{"compound": "AgTaW2Mo4", "space_group": "P4/mmm", "method": "DFT-HSE06", "computed electronic band gap [eV]": 0.0}